DFT (r2SCAN) run on RuTaSrAs2 (No. 119) finished: CIELAB lightness L* = 68, a* coordinate in CIELAB color space = 1, b* = -4, metric chroma C*ab = 5
DFT (r2SCAN) run on Sn4Zr5 (No. 193) finished: bulk modulus = 110 GPa
DFT (r2SCAN) run on double perovskite RuYbBa2O6 finished: magnetic moment = 0.00 Bohr magnetons per atom
r2SCAN+rVV10 run on (10-10)-oriented Bi3La5 surface (No. 193), top layer Bi, then La finished: outward relaxation of surface Bi atoms relative to the slab center = 0.02 Å